Task: estimate the LDA result for RbKZn2As2 (P-3m1).
Answer: lowest optical phonon at the zone centre (negative if imaginary) 56.84 cm⁻¹

Task: estimate the r²SCAN result for Ru₅Ni (Amm2).
Answer: elastic constant (C11) 626 GPa, elastic constant (C12) 184 GPa, elastic constant (C13) 178 GPa, elastic constant (C22) 555 GPa, elastic constant (C23) 205 GPa and elastic constant (C33) 553 GPa

Task: estimate the HSE06 result for the Cl_O defect in heidornite (Na₂Ca₃B₅O₁₈S₂H₂Cl) (frac. coords [0.22, 0.03, 0.39], Wyckoff symbol 8f).
Answer: transition level above valence band (+1/-1) 4.66 eV and transition level below conduction band (+1/-1) 2.85 eV

Q: What does r2SCAN+U give for Tutton's salt Cs₂Mn(SO₄)₂·6H₂O?
A: The rms displacement along one axis at 0 K (Cs) is 0.052 Å, the rms displacement along one axis at 0 K (Mn) is 0.054 Å, the rms displacement along one axis at 0 K (H) is 0.138 Å, the rms displacement along one axis at 0 K (S) is 0.051 Å and the rms displacement along one axis at 0 K (O) is 0.076 Å.